We ran r²SCAN+U on Fe6O7F5 (C2) and found that its molar heat capacity at constant volume at 50 K is 38 J/(mol K), its molar heat capacity at constant volume at 100 K is 137 J/(mol K), its molar heat capacity at constant volume at 200 K is 283 J/(mol K), its molar heat capacity at constant volume at 298 K is 353 J/(mol K), its molar heat capacity at constant volume at 600 K is 419 J/(mol K) and its molar heat capacity at constant volume at 1000 K is 437 J/(mol K). We ran DFT (PBEsol) on tetragonal CuHg$_{2}$AlS$_{4}$ (I-4) and found that its minimum optical phonon frequency ω$_{min}$ at the Γ point (imaginary modes negative) is 36.66 cm-1, its average linear CTE at 300 K is 5.311 ppm/°C, its mean Gruneisen parameter ⟨γ⟩ (300 K) is 0.664, its molar heat capacity at constant pressure and 300 K is 181.36 J/(mol K) and its entropy (298.15 K) is 278.16 J/(mol K). When TaCu (P4/nmm) is calculated with DFT (r2SCAN), the distance to the convex hull is 62 meV atom⁻¹, the crystal binding energy relative to isolated atoms is 5.87 eV per atom, the DOS at the Fermi level is 0.78 per eV per atom, the bare Sommerfeld coefficient is 3.66 mJ/(mol K²), the density is 13.68 g/cm3 and the spin-orbit-corrected formation energy per atom is 0.056 eV per atom. We ran DFT (r2SCAN) on CaRhAs (I41md) and found that its distance to the convex hull is 29 meV atom⁻¹, its crystal binding energy relative to isolated atoms is 4.44 eV per atom, its DOS at the Fermi level is 0.51 per eV per atom, its bare Sommerfeld coefficient is 3.63 mJ/(mol K²) and its density is 5.78 g/cm3.